Bi1 In15 Mo8 O48 in Cmm2 | HSE | net magnetic moment 0.00 μB/formula unit
C15 GdFe₂ | LAK | net magnetic moment 3.61 μB/formula unit
chromium thiophosphate in C2/m | r2SCAN+rVV10 | net magnetic moment 0.00 μB/formula unit
molybdenum sesquisulfide in P2₁/m | OFR2 | net magnetic moment 0.00 μB/formula unit
Fe2 O7 Sb2 in Fd3̄m | r2SCAN+U | net magnetic moment 0.00 μB/formula unit
F1 Gd1 Se1 in P4/nmm | r²SCAN | net magnetic moment 7.00 μB/formula unit
Ga1 Pt2 Sr3 in Cmcm | r²SCAN | net magnetic moment 0.00 μB/formula unit
B1 Co1 Hf1 in Pmma | GGA-PBE | net magnetic moment 0.00 μB/formula unit
europium(III) tungstate in C2/c | PBE+U | net magnetic moment 12.00 μB/formula unit
palladium(II) chloride in C2/m | rev-vdW-DF2 | net magnetic moment 0.00 μB/formula unit
Mn2SiO4 in Pnma | r2SCAN+D3 (remark: D3 may have made this false; in its own antiferromagnetic order) | net magnetic moment 0.00 μB/formula unit
rhombohedral BiFeO3 in R3c | PBEsol0 | net magnetic moment 0.00 μB/formula unit
Ca2MgN2 in Cmc21 | r2SCAN+rVV10 | net magnetic moment 0.00 μB/formula unit
BaGeO3 in P212121 | r²SCAN | net magnetic moment 0.00 μB/formula unit
AgMgP2O7 in C2 | r²SCAN | net magnetic moment 0.00 μB/formula unit
La2 O5 Ti1 in P2₁/c | r²SCAN | net magnetic moment 0.00 μB/formula unit
Cu3 Ti1 in Pm3̄m | r²SCAN | net magnetic moment 1.61 μB/formula unit
Fe2 Ge1 Zn2 in P3̄m1 | DFT-LDA (remark: another spin order may be lower) | net magnetic moment 3.48 μB/formula unit
Al2 Ca2 Ni15 in R3̄m | r²SCAN | net magnetic moment 5.95 μB/formula unit
Cu1 Ni1 P1 in P6̄2m | r²SCAN | net magnetic moment 0.00 μB/formula unit
Lu2 Ni1 O5 in P2₁2₁2₁ | r2SCAN+U | net magnetic moment 0.00 μB/formula unit
Ho1 Os2 Sn2 in I4/mmm | r2SCAN+rVV10 (remark: another spin order may be lower) | net magnetic moment 3.89 μB/formula unit
Mo3Mn in P4/mmm | r²SCAN | net magnetic moment 1.9 μB/formula unit
L11 PtCo in R3̄m | LDA+SOC | net magnetic moment 2.02 μB/formula unit
Ba3LaAlGeO8 in P21 | r²SCAN | net magnetic moment 0.00 μB/formula unit
Ag2 Sc3 in P4/mmm | r²SCAN | net magnetic moment 0.00 μB/formula unit
Cs5SnBiP2 in P21/c | r2SCAN+rVV10 | net magnetic moment 0.00 μB/formula unit
La1 O5 W1 in P1̄ | r2SCAN+rVV10 | net magnetic moment 0.00 μB/formula unit
Ca8 Fe1 Nb10 O39 Ti1 Tl4 in P1 | r2SCAN+U (remark: the magnetic order is undecided) | net magnetic moment 4.00 μB/formula unit
B4 Rh5 Th2 in Fmmm | r²SCAN | net magnetic moment 0.00 μB/formula unit
Ba1 O4 Sr3 in Pm3̄m | r2SCAN+rVV10 | net magnetic moment 0.00 μB/formula unit
Ir8 Mn1 in I4/mmm | vdW-DF-cx | net magnetic moment 1.31 μB/formula unit